1. Y2MnAgC (space group P4/mmm): r2SCAN ρλ product along the least favorable axis 26.4 ×10⁻¹⁶ Ω m²
2. LaNiB4 (space group #139): r2SCAN average La Bader charge 1.66 e, average Ni Bader charge -0.06 e, average B Bader charge -0.40 e
3. tetragonal silicon disulfide (space group #122), +3.38% shear, axes [110] and [001]: HSE12 calculated E_g^dir 4.636 eV
4. NiRhAl2 (space group P3m1): HSE06 frequency of the lowest Γ-point optical mode (negative values denote imaginary frequencies) 87.49 cm^-1
5. Mg4NiZn (space group #140): r2SCAN DOS at the Fermi level 0.36 per eV per atom
6. YCuSb2 (100) (space group #129), film thickness 8.5 Å: r2SCAN electron work function 4.2 eV
7. barium carbonate (BaCO3) (space group #160): r2SCAN ω_LO,max 1525 cm^-1
8. Ca9In4 (space group #87): r2SCAN ΔE_f -0.4 eV/atom
9. MgAlO(PO4) (space group #14), T = 600 K: r2SCAN phonon thermal conductivity along the a axis 4.3 W/(m·K), phonon thermal conductivity along b 4.7 W/(m·K), c-axis phonon thermal conductivity k_ph 5.1 W/(m·K)
10. Cd2BeO3 (space group #4): r2SCAN ρ_calc 6.99 g/cm³, formation energy with respect to competing phases 63 meV/atom, E_coh per atom 4.18 eV/atom
11. AgP3S6 (space group #13): r2SCAN r²SCAN bandgap excluding SOC 1.92 eV
12. AcCoPH (space group #129): HSE06 calculated VBM–CBM gap 0.0 eV
13. Rb3MgTiBr9 (space group P6322): r2SCAN with independent particles and HSE06's gap, at 589 nm birefringence Δn at 589 nm for a photon energy below the direct gap 0.018, n at 589 nm (for ħω < direct E_g) 2.02
14. Ba2SrIrO6 (001) (space group #12), terminated by half a plane of Sr over O, from the bulk band edges: r2SCAN surface electron affinity χ 1.6 eV
15. HgGa4P4Se (space group #160): r2SCAN (remark: without LO-TO splitting) highest optical phonon frequency at Γ 378 cm^-1
16. alpha-quartz silica, magnesium dopant on a silicon site neighboring a nitrogen dopant on an oxygen site: HSE06 (remark: Mg_Si–N_O can rearrange into a lower defect) double donor level (+1/+2) above E_v 1.97 eV, double donor level (+1/+2) below E_c 5.82 eV, donor level (0/+1) above E_v 2.36 eV, donor level (0/+1) below E_c 5.42 eV, acceptor level (−1/0) above E_v 3.50 eV, acceptor level (−1/0) below E_c 4.29 eV
17. Fe3GaSb2 (space group #191): r2SCAN magnetic moment per atom 0.0 μB/atom
18. ScPtZn2 (space group #225): r2SCAN modulus of rigidity 45.1 GPa, E-modulus 122 GPa, Poisson ratio 0.36, ρ_calc 10.1 g/cm³, bulk modulus B 141 GPa, A_U 10
19. Sr2LaTaN4 (space group #31), electrons as charge carriers: r2SCAN+SOC S (600 K, doping 1e+18 cm⁻³) -619 uV/K, S (600 K, doping 1e+19 cm⁻³) -421 uV/K, S (600 K, doping 1e+20 cm⁻³) -230 uV/K, S (600 K, doping 1e+21 cm⁻³) -74 uV/K
20. Ni3Sb2Te2 (space group #12): r2SCAN ΔE_f -0.2 eV/atom
21. CdSb2 (space group #92): r2SCAN+rVV10 ρ_calc 5.58 g/cm³, formation energy with respect to competing phases 37 meV/atom, E_coh per atom 2.32 eV/atom
22. MgF2(110) with a Sc2Si2O7(010) overlayer: r2SCAN+rVV10 W_sep 0.882 J m-2, shortest nearest-neighbour distance across the interface 2.00 Å, interface dipole potential -0.862 eV
23. Ba2HfReN5 (space group #74): r2SCAN ΔE_f -1.2 eV/atom
24. Cu2HgSnTe2S2 (space group Fmm2): r2SCAN+rVV10 3p-projected local density of states at the Fermi level per eV per sulfur atom 0.021